| Formula | Space group | System | measured | Theory | Remark | Result |
|---|---|---|---|---|---|---|
| CaFe4B4 | P42/n, no. 86 | - | - | r2SCAN | - | energy above the ground-state hull 37 meV/atom; E_coh per atom 5.31 eV per atom; total DOS at the Fermi energy 0.15 per eV per atom; band-structure Sommerfeld coefficient γ_band 3.24 mJ/(mol K²); crystal density 5.35 g/cc |
| Ba3Au4Zn7 | C2/m | - | - | r2SCAN | - | energy above the ground-state hull 63 meV/atom; E_coh per atom 2.58 eV per atom; total DOS at the Fermi energy 0.40 per eV per atom; band-structure Sommerfeld coefficient γ_band 13.2 mJ/(mol K²); crystal density 8.53 g/cc; formation energy E_f calculated with spin–orbit coupling (SOC) -0.438 eV per atom |
| Zr8Ta | I4/mmm | - | - | r2SCAN | - | energy above the ground-state hull 124 meV/atom; E_coh per atom 5.82 eV per atom; total DOS at the Fermi energy 1.44 per eV per atom; band-structure Sommerfeld coefficient γ_band 30.60 mJ/(mol K²); crystal density 7.40 g/cc; formation energy E_f calculated with spin–orbit coupling (SOC) 0.121 eV per atom |
| AgAu2In2 | Pmmn, no. 59 | - | - | r2SCAN | - | energy above the ground-state hull 31 meV/atom; E_coh per atom 3.10 eV per atom; total DOS at the Fermi energy 0.30 per eV per atom; band-structure Sommerfeld coefficient γ_band 3.55 mJ/(mol K²); crystal density 11.52 g/cc; formation energy E_f calculated with spin–orbit coupling (SOC) -0.202 eV per atom |
| Rh2PdZn3 | P4/mmm, no. 123 | +0.5% biaxial strain in the (100) plane | - | PBEsol+DMFT | - | γ 5.820 mJ/(mol K²) |
| Zr78Ni22 amorphous alloy | - | - | - | r2SCAN | a learned potential made the glass | D(E_F) 1 per eV per atom; band-structure Sommerfeld coefficient γ_band 2.9 ×10⁻⁴ k_B/K per atom |
| AlB2-type vanadium diboride (VB2) | P6/mmm, no. 191 | -1.5% uniaxial strain along [0001] | unstrained VB2 (P6/mmm): Sommerfeld coefficient = 4.74 mJ/(mol K²) | PBEsol+DMFT | - | γ 3.321 mJ/(mol K²) |
| ordered Mg0.25Hg0.75Te | I-42m, no. 121 | - | - | PBEsol | - | frequency of the lowest Γ-point optical mode (negative values denote imaginary frequencies) 22.26 cm-1; coefficient of linear expansion at room temperature averaged over the three principal axes 3.729 10⁻⁶/K; heat-capacity-weighted average of the mode Grüneisen parameters at room temperature 0.382; C_p(300 K) 48.56 J/(mol K); entropy (298.15 K) 99.80 J/(mol K) |
| CaAgIn6 | Cmmm | - | - | r2SCAN | - | energy above the ground-state hull 82 meV/atom; E_coh per atom 2.58 eV per atom; total DOS at the Fermi energy 0.37 per eV per atom; band-structure Sommerfeld coefficient γ_band 7.04 mJ/(mol K²); crystal density 6.89 g/cc |
| MnPd2Pt8 | C2/m, no. 12 | - | - | r2SCAN | - | energy above the ground-state hull 9 meV/atom; E_coh per atom 5.38 eV per atom; total DOS at the Fermi energy 1.18 per eV per atom; band-structure Sommerfeld coefficient γ_band 30.7 mJ/(mol K²); crystal density 18.28 g/cc; formation energy E_f calculated with spin–orbit coupling (SOC) -0.198 eV per atom |
| Ge3Sb2O9 | P63/m, no. 176 | - | - | r2SCAN+rVV10 | - | constant-volume heat capacity at 50 K 60 J/(mol K); constant-volume heat capacity at 100 K 127 J/(mol K); constant-volume heat capacity at 200 K 211 J/(mol K); constant-volume heat capacity at 298 K 259 J/(mol K); constant-volume heat capacity at 600 K 318 J/(mol K); constant-volume heat capacity at 1000 K 336 J/(mol K) |
| Ti2SSeTe2 | Pm | on the lattice of Hf2SSeTe2 | - | PBEsol+DMFT | - | γ 1.770 mJ/(mol K²) |
| Zr9W4B | P63/mmc | - | - | r2SCAN | - | energy above the ground-state hull 58 meV/atom; E_coh per atom 6.49 eV per atom; total DOS at the Fermi energy 0.71 per eV per atom; band-structure Sommerfeld coefficient γ_band 23.5 mJ/(mol K²); crystal density 9.33 g/cc; formation energy E_f calculated with spin–orbit coupling (SOC) -0.109 eV per atom |
| Cr5B2P | I4/mcm, no. 140 | - | - | r2SCAN | - | energy above the ground-state hull 11 meV/atom; E_coh per atom 4.50 eV per atom; total DOS at the Fermi energy 0.65 per eV per atom; band-structure Sommerfeld coefficient γ_band 12.24 mJ/(mol K²); crystal density 6.45 g/cc |
| PbInBr3 | P21/m | - | - | r2SCAN+rVV10 | - | vibrational entropy at 50 K 77.0 J/(mol K); vibrational entropy at 100 K 148.5 J/(mol K); vibrational entropy at 200 K 230.5 J/(mol K); vibrational entropy at 298 K 279.5 J/(mol K); vibrational entropy at 600 K 366.0 J/(mol K); vibrational entropy at 1000 K 429.5 J/(mol K) |
| Sc2CrZnC | P4/mmm, no. 123 | - | - | r2SCAN | - | energy above the ground-state hull 66 meV/atom; E_coh per atom 4.53 eV per atom; total DOS at the Fermi energy 0.41 per eV per atom; band-structure Sommerfeld coefficient γ_band 4.85 mJ/(mol K²); crystal density 4.53 g/cc |
| LaSc5Ag4 | P4/mmm, no. 123 | - | - | r2SCAN | - | energy above the ground-state hull 38 meV/atom; E_coh per atom 3.74 eV per atom; total DOS at the Fermi energy 0.86 per eV per atom; band-structure Sommerfeld coefficient γ_band 20.4 mJ/(mol K²); crystal density 5.97 g/cc |
| CoMgSb | F-43m, no. 216 | - | - | PBEsol+DMFT | - | γ 9.987 mJ/(mol K²) |
| TaZrB4 | P6/mmm, no. 191 | - | - | r2SCAN | - | entropy (298.15 K) 81.84 J/(mol K) |
| W2Au3P5 | Pmn21, no. 31 | - | - | PET-MAD, harmonic, at constant volume, on a structure that the potential relaxed and DFT didn't | - | lattice specific heat C_v at 298 K (harmonic phonons, ML potential) 222 J/(mol K) |
| Sr2Ag4SbAs3 | P-4m2, no. 115 | - | - | r2SCAN | - | energy above the ground-state hull 62 meV/atom; E_coh per atom 3.12 eV per atom; total DOS at the Fermi energy 0.25 per eV per atom; band-structure Sommerfeld coefficient γ_band 5.8 mJ/(mol K²); crystal density 6.82 g/cc; formation energy E_f calculated with spin–orbit coupling (SOC) -0.500 eV per atom |
| a-Si0.66Zr0.19La0.15O1.15N0.52 | - | - | - | r2SCAN+rVV10 | a learned potential made the glass | phonon entropy at room temperature 1.85 k_B per atom; zero-point energy 92.3 meV/atom |
| SrPb3S4 | Pm-3m, no. 221 | - | - | PET-OMAD-S (machine-learned potential) | - | coefficient of linear expansion at room temperature averaged over the three principal axes 20.67 10⁻⁶/K; heat-capacity-weighted average of the mode Grüneisen parameters at room temperature 2.158; C_p(300 K) 200.40 J/(mol K); entropy (298.15 K) 345.68 J/(mol K) |
| Nb5O7 | P4/mmm, no. 123 | - | - | r2SCAN, harmonic | - | first phonon band gap edge ratio from r2SCAN (upper/lower, 1 when there is no gap) 1; r2SCAN ZPE 63.9 meV/atom; r2SCAN vibrational entropy at 298 K 222 J/(mol K) |
| Hf6VSb2 | P-62m, no. 189 | at 1.5 GPa | - | PBEsol+DMFT | - | γ 18.396 mJ/(mol K²) |
| Pd2Pt6In | P42/mnm | - | - | r2SCAN | - | energy above the ground-state hull 0.0 meV/atom; E_coh per atom 5.20 eV per atom; total DOS at the Fermi energy 0.98 per eV per atom; band-structure Sommerfeld coefficient γ_band 20.88 mJ/(mol K²); crystal density 17.77 g/cc; formation energy E_f calculated with spin–orbit coupling (SOC) -0.218 eV per atom |
| YPdP | P63/mmc, no. 194 | - | - | r2SCAN | - | energy above the ground-state hull 0.0 meV/atom; E_coh per atom 5.26 eV per atom; total DOS at the Fermi energy 0.27 per eV per atom; band-structure Sommerfeld coefficient γ_band 1.89 mJ/(mol K²); crystal density 6.67 g/cc |
| Zr3Ru4Al | Pmmm, no. 47 | - | - | r2SCAN | - | energy above the ground-state hull 16 meV/atom; E_coh per atom 6.47 eV per atom; total DOS at the Fermi energy 0.28 per eV per atom; band-structure Sommerfeld coefficient γ_band 5.20 mJ/(mol K²); crystal density 8.95 g/cc |
| Ag7Au4Sb | C2/m | - | - | r2SCAN | - | energy above the ground-state hull 36 meV/atom; E_coh per atom 3.06 eV per atom; total DOS at the Fermi energy 0.26 per eV per atom; band-structure Sommerfeld coefficient γ_band 7.2 mJ/(mol K²); crystal density 12.78 g/cc; formation energy E_f calculated with spin–orbit coupling (SOC) -0.025 eV per atom |
| Sr2Ru3B5 | C2 | - | - | r2SCAN | - | energy above the ground-state hull 21 meV/atom; E_coh per atom 5.75 eV per atom; total DOS at the Fermi energy 0.26 per eV per atom; band-structure Sommerfeld coefficient γ_band 6.2 mJ/(mol K²); crystal density 6.11 g/cc |
| LuCoIrGe2 | I-4m2, no. 119 | -0.75% biaxial strain in the (001) plane | - | PBEsol+DMFT | - | γ 5.345 mJ/(mol K²) |
| Hg3BeSe4 | I-42m, no. 121 | - | - | r2SCAN, quasi-harmonic to first order, at constant pressure, with the electrons' part, if any | - | constant-pressure heat capacity C_p at room temperature computed with the r2SCAN functional 188.0 J/(mol K) |